Simulation summary

r²SCAN gives orthorhombic PdCo2Sc6 (Immm) a theoretical density of 4.78 g/cm³.
r²SCAN predicts that tetragonal Sn2CdTb (P4/mmm) has a theoretical density of 8.54 g/cm³, a decomposition energy (negative if stable) of 22 meV/atom and a Fermi-level density of states of 0.43 per eV per atom.
r²SCAN+rVV10 gives Ti0.8Bi0.2Ox glass (remark: a learned potential made the glass) a mass per unit volume of 5.17 g/cm³.
r²SCAN gives triclinic ZrPaSrNaO6 (P-1) a theoretical density of 6.13 g/cm³, a decomposition energy (negative if stable) of 48 meV/atom and a cohesion energy of 6.63 eV per atom.
r²SCAN gives monoclinic Sn2MnLi4Se7 (Cc) a theoretical density of 4.04 g/cm³, a decomposition energy (negative if stable) of -8 meV/atom and a cohesion energy of 3.38 eV per atom. Experimentally, Sn2MnLi4Se7 (Cc) has a density of 4.132 g/cm³ (monoclinic, 100 K, X-ray density).
r²SCAN predicts that monoclinic Ti5N2 (C2/c) has a theoretical density of 4.83 g/cm³, a decomposition energy (negative if stable) of 30 meV/atom, a cohesion energy of 5.92 eV per atom and a Fermi-level density of states of 0.52 per eV per atom.
r²SCAN+rVV10 gives monoclinic ErRb3O3 (C2/m) a theoretical density of 4.87 g/cm³ and a decomposition energy (negative if stable) of 71 meV/atom.
r²SCAN+rVV10 gives Ta0.6Zr0.4Ox glass (remark: a learned potential made the glass) a density (d) of 6.821 g/cm³, a Young's modulus of elasticity of 110.434 GPa, an average cation coordination number of 6.006, a mean bond length of 2.039 Å and a formation energy per atom of -3.261 eV per atom.